| Crystal | Space group | Functional | Result |
|---|---|---|---|
| monoclinic Bi2 Hf1 Ni1 O6 | P2<sub>1</sub>/c, #14 | r2SCAN+U | EFG tensor eigenvalue V<sub>zz</sub> for Bi -12.5 ×10²¹ V/m²; electric field gradient asymmetry η at the bismuth nucleus 0.66; absolute value of eQV_zz/h at the bismuth nucleus 128 MHz; max. NQR freq. (Bi) 20.6 MHz; EFG tensor eigenvalue V<sub>zz</sub> for Ni -1.01 ×10²¹ V/m²; electric field gradient asymmetry η at the nickel nucleus 0.56 |
| rhombohedral Co1 O6 W1 Zn2 | R3, #146 | r2SCAN+U | EFG tensor eigenvalue V<sub>zz</sub> for Co 9.59 ×10²¹ V/m²; electric field gradient asymmetry η at the cobalt nucleus 0.00; absolute value of eQV_zz/h at the cobalt nucleus 97.4 MHz; max. NQR freq. (Co) 20.9 MHz; EFG tensor eigenvalue V<sub>zz</sub> for W 0.086 ×10²¹ V/m²; electric field gradient asymmetry η at the tungsten nucleus 0.00 |
| tetragonal Cr1 Ge1 Mn2 N1 | P-4m2, #115 | r²SCAN | EFG tensor eigenvalue V<sub>zz</sub> for N -1.03 ×10²¹ V/m²; electric field gradient asymmetry η at the nitrogen nucleus 0.00; absolute value of eQV_zz/h at the nitrogen nucleus 0.509 MHz; max. NQR freq. (N) 0.382 MHz |
| CaLa2Y6 | P-1 | r²SCAN | EFG tensor eigenvalue V<sub>zz</sub> for Ca 0.80 ×10²¹ V/m²; electric field gradient asymmetry η at the calcium nucleus 0.59; absolute value of eQV_zz/h at the calcium nucleus 0.786 MHz; max. NQR freq. (Ca) 0.162 MHz |
| monoclinic Ag2 S2 Se2 Si1 Sr1 | C2, #5 | r²SCAN | EFG tensor eigenvalue V<sub>zz</sub> for Ag -11.6 ×10²¹ V/m²; electric field gradient asymmetry η at the silver nucleus 0.88; EFG tensor eigenvalue V<sub>zz</sub> for Sr -3.44 ×10²¹ V/m²; electric field gradient asymmetry η at the strontium nucleus 0.21; absolute value of eQV_zz/h at the strontium nucleus 25.3 MHz; max. NQR freq. (Sr) 4.21 MHz |
| triclinic C<sub>11</sub>H<sub>18</sub>N<sub>4</sub>O<sub>5</sub>SZn | P-1, #2 | r2SCAN+rVV10 | EFG tensor eigenvalue V<sub>zz</sub> for Zn 6.16 ×10²¹ V/m²; electric field gradient asymmetry η at the zinc nucleus 0.62; absolute value of eQV_zz/h at the zinc nucleus 18.2 MHz; max. NQR freq. (Zn) 5.12 MHz; EFG tensor eigenvalue V<sub>zz</sub> for S -2.54 ×10²¹ V/m²; electric field gradient asymmetry η at the sulfur nucleus 0.67 |
| rhombohedral Ba2 Mg1 Rh1 | R3m, #160 | r2SCAN+rVV10 | EFG tensor eigenvalue V<sub>zz</sub> for Mg 2.12 ×10²¹ V/m²; electric field gradient asymmetry η at the magnesium nucleus 0.00; absolute value of eQV_zz/h at the magnesium nucleus 10.2 MHz; max. NQR freq. (Mg) 3.06 MHz; EFG tensor eigenvalue V<sub>zz</sub> for Rh 3.67 ×10²¹ V/m²; electric field gradient asymmetry η at the rhodium nucleus 0.00 |
| SrZnSbH | P4/nmm | r²SCAN | EFG tensor eigenvalue V<sub>zz</sub> for Sr 3.38 ×10²¹ V/m²; electric field gradient asymmetry η at the strontium nucleus 0.00; absolute value of eQV_zz/h at the strontium nucleus 24.9 MHz; max. NQR freq. (Sr) 4.15 MHz; EFG tensor eigenvalue V<sub>zz</sub> for Zn -1.34 ×10²¹ V/m²; electric field gradient asymmetry η at the zinc nucleus 0.00 |
| rhombohedral Nb3 O24 P6 Sb1 | R3, #146 | r²SCAN | EFG tensor eigenvalue V<sub>zz</sub> for Sb -3.92 ×10²¹ V/m²; electric field gradient asymmetry η at the antimony nucleus 0.00; absolute value of eQV_zz/h at the antimony nucleus 51.4 MHz; max. NQR freq. (Sb) 15.4 MHz |
| hexagonal Ag1 As1 Ca1 | P6<sub>3</sub>/mmc, #194 | r²SCAN | EFG tensor eigenvalue V<sub>zz</sub> for As -8.61 ×10²¹ V/m²; electric field gradient asymmetry η at the arsenic nucleus 0.00; absolute value of eQV_zz/h at the arsenic nucleus 64.7 MHz; max. NQR freq. (As) 32.4 MHz |
| monoclinic Ba1 S4 W1 | P2<sub>1</sub>/c, #14 | r2SCAN+rVV10 | EFG tensor eigenvalue V<sub>zz</sub> for Ba 6.02 ×10²¹ V/m²; electric field gradient asymmetry η at the barium nucleus 0.24; absolute value of eQV_zz/h at the barium nucleus 34.3 MHz; max. NQR freq. (Ba) 17.3 MHz; EFG tensor eigenvalue V<sub>zz</sub> for W -3.09 ×10²¹ V/m²; electric field gradient asymmetry η at the tungsten nucleus 0.27 |
| BaSrH2Se | Cmcm | r²SCAN | EFG tensor eigenvalue V<sub>zz</sub> for Se 5.16 ×10²¹ V/m²; electric field gradient asymmetry η at the selenium nucleus 0.58 |
| orthorhombic Ge1 Ni9 Sr2 | Cmmm, #65 | r²SCAN | EFG tensor eigenvalue V<sub>zz</sub> for Sr 5.66 ×10²¹ V/m²; electric field gradient asymmetry η at the strontium nucleus 0.13; absolute value of eQV_zz/h at the strontium nucleus 41.7 MHz; max. NQR freq. (Sr) 6.94 MHz; EFG tensor eigenvalue V<sub>zz</sub> for Ge 6.14 ×10²¹ V/m²; electric field gradient asymmetry η at the germanium nucleus 0.17 |
| trigonal Ge2 Mg1 Pt2 Y1 | P-3m1, #164 | r²SCAN | EFG tensor eigenvalue V<sub>zz</sub> for Y -1.00 ×10²¹ V/m²; electric field gradient asymmetry η at the yttrium nucleus 0.00; EFG tensor eigenvalue V<sub>zz</sub> for Mg 0.64 ×10²¹ V/m²; electric field gradient asymmetry η at the magnesium nucleus 0.00; absolute value of eQV_zz/h at the magnesium nucleus 3.08 MHz; max. NQR freq. (Mg) 0.925 MHz |
| orthorhombic Al3 Co2 Sr1 | Cmcm, #63 | r²SCAN | EFG tensor eigenvalue V<sub>zz</sub> for Sr -5.69 ×10²¹ V/m²; electric field gradient asymmetry η at the strontium nucleus 0.02; absolute value of eQV_zz/h at the strontium nucleus 42.0 MHz; max. NQR freq. (Sr) 6.99 MHz; EFG tensor eigenvalue V<sub>zz</sub> for Co -1.51 ×10²¹ V/m²; electric field gradient asymmetry η at the cobalt nucleus 0.01 |
| beta-NaN<sub>3</sub> | - | r²SCAN | EFG tensor eigenvalue V<sub>zz</sub> for Na 0.188 ×10²¹ V/m²; electric field gradient asymmetry η at the sodium nucleus 0.00; absolute value of eQV_zz/h at the sodium nucleus 0.472 MHz; max. NQR freq. (Na) 0.236 MHz |